First-principles data

Sr3Ru2Sn7 (Cmmm), 99Ru Mössbauer spectrum | r²SCAN | isomer shift against Ru metal (Ru): -0.49 mm/s | quadrupole coupling (Ru): -0.20 mm/s | field gradient Vzz (Ru): -2.52 ×10²¹ V/m² | field gradient's asymmetry (Ru): 0.79
RuW3Ta4 (Pmmm, no. 47), 99Ru Mössbauer effect | r²SCAN | isomer shift against Ru metal (Ru): 0.00 mm/s | quadrupole coupling (Ru): 0.60 mm/s | field gradient Vzz (Ru): 7.69 ×10²¹ V/m² | field gradient's asymmetry (Ru): 0.17